Calculations on Mg₅Te₄S in R3m with r2SCAN+rVV10 yield a unit cell volume (hexagonal axes) of 930.0 Å³ and a number of formula units Z of 3.
With HSE06+D3(BJ), we obtain for La₂ScSbTe₆ in Cm a volume of the unit cell (20 atoms) of 665.7 Å³ and a volume per atom of 33.28 Å³.
Calculations on Dion–Jacobson layered perovskite CsLaNb₂O₇ with r2SCAN yield a volume of the unit cell of 172.8 Å³, a number of formula units Z of 1 and a volume per atom of 15.71 Å³.
Calculations on Pd₄Ag₅Sn₃ in P3m1 with PBEsol yield a conventional cell volume (12 atoms) of 203.8 Å³.
With TM, we obtain for Hf2PtPd in Cmmm a volume of the unit cell (8 atoms) of 142.1 Å³.
With PET-OMat-S+D3(BJ) (machine-learned potential), we obtain for ScSn₂BiO₆ in Imm2 a unit cell volume (Z = 2) of 300.1 Å³.
Calculations on Zn5Se2Te3 in R3m with PBE yield a unit cell volume (hexagonal axes) of 813.5 Å³ and a number of formula units Z of 3.
Calculations on SnGe3S4 in Pm with optB88-vdW yield a cell volume V (8 atoms) of 185.7 Å³.
With r2SCAN+rVV10, we obtain for Li₃MgPt₂ in Fmmm a unit cell volume (Z = 8) of 666.2 Å³.
With r2SCAN, we obtain for V₂Ni₃Pt₄ in C2/m a cell volume (Z = 2) of 235.8 Å³ and a volume per atom of 13.10 Å³.
With PET-OMat-S (machine-learned potential), we obtain for W4Ta in R-3m a conventional cell volume (hexagonal axes) of 247.6 Å³ and a number of formula units Z of 3.
With MS-PBEl, we obtain for SiB in R3m a unit cell volume (hexagonal axes) of 126.1 Å³ and a number of atoms in the cell of 12.
Calculations on Li4AgCu3F12 in Im-3 with r2SCAN+U yield a cell volume V of 398.0 Å³ and a number of formula units Z of 2.
Calculations on BiCdSe2Br in Pnma with HSE06+D3 yield a conventional cell volume of 521.0 Å³, a number of formula units Z of 4 and a volume per atom of 26.05 Å³.
With r2SCAN+rVV10, we obtain for YBi₃O₄Cl₄ in Pmm2 a unit cell volume of 219.4 Å³ and a number of formula units Z of 1.
Calculations on BaSr2ZrTi2O9 in P-3m1 with MACE-MPA-0+D3(BJ) (machine-learned potential) yield a unit cell volume of 196.0 Å³, a number of formula units Z of 1 and a volume per atom of 13.07 Å³.
With BEEF-vdW, we obtain for Bi₂STe₂ in P2/m a conventional cell volume (Z = 2) of 349.9 Å³ and a volume per atom of 34.99 Å³.
With r2SCAN, we obtain for Sr₅GdCuMg₅O₁₂ in P2₁/m a unit-cell volume (48 atoms) of 626.9 Å³.
Calculations on CaPd₅C₃ in P3̄ with r2SCAN yield a volume of the conventional unit cell of 1014 Å³ and a number of atoms in the cell of 72.
Calculations on Hf₂TiWC₄ in C2/m with PBEsol yield a volume of the conventional unit cell (16 atoms) of 176.8 Å³ and a volume per atom of 11.05 Å³.
With r2SCAN, we obtain for K₃Sc₃Po₂Se₄ in C2/m a unit cell volume of 693.8 Å³ and a number of formula units Z of 2.
Calculations on ScTeSe in P1 with HSE03 yield a unit cell volume of 145.4 Å³ and a number of atoms in the cell of 6.
Calculations on BaAg₂Te₂ in P1̄ with r2SCAN+rVV10 yield a unit cell volume of 305.1 Å³ and a number of formula units Z of 2.
With r2SCAN, we obtain for Li₃U₄O₁₂ in R3 a unit cell volume (hexagonal axes, 57 atoms) of 763.8 Å³.